Calculated properties

At the AM05 level, Mg2Zn3S4Se (I-4m2) shows a volume of the unit cell of 425.8 Å³ and a number of atoms in the cell of 20.